Simulation summary

Q: What does DFT-HSE06 give for the Au-Ga compound Au4Ga3 [I4/mmm]?
A: The volume of the conventional unit cell (Z = 2) is 243.0 Å³.

Q: What does DFT-r2SCAN give for MnLaOTe2 [C2/m]?
A: The volume of the conventional unit cell (20 atoms) is 468.2 Å³.

Task: estimate the DFT-PBEsol result for Ni2Zr3HfGe2Si2 [Cm].
Answer: volume of the conventional unit cell 318.8 Å³ and number of formula units Z 2

Task: estimate the optB88-vdW result for Ti4C3Si [Pmm2].
Answer: volume of the conventional unit cell (8 atoms) 99.36 Å³ and volume per atom 12.42 Å³

Q: What does DFT-r2SCAN give for the Zr-Ti-Ni compound Zr2TiNi [P4/mmm]?
A: The volume of the conventional unit cell is 72.50 Å³ and the number of atoms in the cell is 4.

Q: What does DFT-PBE give for Be7B11 [C222]?
A: The volume of the conventional unit cell (36 atoms) is 246.6 Å³.

Task: estimate the DFT-r2SCAN result for Zn16Hf15MoO48 [P1].
Answer: volume of the conventional unit cell (80 atoms) 936.0 Å³ and volume per atom 11.70 Å³

Task: estimate the DFT-r2SCAN result for Y5SiS5 [C2/m].
Answer: volume of the conventional unit cell 526.7 Å³ and number of atoms in the cell 22

Q: What does DFT-PBEsol give for the Ti-Cr-Ga compound Ti4CrGa3 [I4/mmm]?
A: The volume of the conventional unit cell is 235.0 Å³, the number of atoms in the cell is 16 and the volume per atom is 14.69 Å³.

Q: What does r2SCAN+rVV10 give for the sodium barium niobium sulfide NaBa4Nb3S12 [P1]?
A: The volume of the conventional unit cell is 1201 Å³ and the number of atoms in the cell is 40.

Q: What does DFT-r2SCAN give for the tin zinc oxide SnZn4O5 [Immm]?
A: The volume of the conventional unit cell is 221.8 Å³, the number of formula units Z is 2 and the volume per atom is 11.09 Å³.

Q: What does r2SCAN+D3(BJ) give for the aluminum tin selenide Al2SnSe [I-42d]?
A: The volume of the conventional unit cell (Z = 4) is 424.3 Å³.

Q: What does PET-OMat-S (machine-learned potential) give for Ca2AlSi [Amm2]?
A: The volume of the conventional unit cell is 208.3 Å³ and the number of formula units Z is 2.

Q: What does DFT-r2SCAN give for ThTi2N4 [Pm]?
A: The volume of the conventional unit cell (Z = 1) is 91.49 Å³.

Q: What does DFT-r2SCAN give for the potassium niobium fluoride K2Nb2F11 [I4/mmm]?
A: The volume of the conventional unit cell (30 atoms) is 533.7 Å³.

Task: estimate the r2SCAN+U result for Ba7Fe8PdAs16O44 [Pm].
Answer: volume of the conventional unit cell 1227 Å³ and number of atoms in the cell 76

Q: What does DFT-r2SCAN give for BiAgSF2 [Cmcm]?
A: The volume of the conventional unit cell (20 atoms) is 391.9 Å³.

Q: What does DFT-r2SCAN give for Na2Sb2STe2Se [P1]?
A: The volume of the conventional unit cell is 247.2 Å³ and the number of formula units Z is 1.

Q: What does vdW-DF give for the Ti-Ta-Nb-Co compound Ti2Ta2NbCo5 [P4/mmm]?
A: The volume of the conventional unit cell (10 atoms) is 142.1 Å³.

Task: estimate the DFT-PBE result for the Au-Ag-Cu-In compound AuAgCu2In2 [P-6m2].
Answer: volume of the conventional unit cell 108.5 Å³, number of formula units Z 1 and volume per atom 18.08 Å³

Task: estimate the DFT-HSE06 result for Zn2GeSn3O6 [Cm].
Answer: volume of the conventional unit cell (24 atoms) 397.3 Å³ and volume per atom 16.56 Å³

Q: What does DFT-r2SCAN give for the Na-Pt-Pb compound Na2Pt3Pb5 [Cmc2_1]?
A: The volume of the conventional unit cell (40 atoms) is 958.4 Å³.

Task: estimate the r2SCAN+rVV10 result for the strontium actinium silver telluride SrAcAgTe3 [P2_1/m].
Answer: volume of the conventional unit cell (Z = 2) 425.3 Å³ and volume per atom 35.44 Å³

Q: What does optB88-vdW give for hexagonal close-packed niobium?
A: The volume of the conventional unit cell is 37.57 Å³ and the number of atoms in the cell is 2.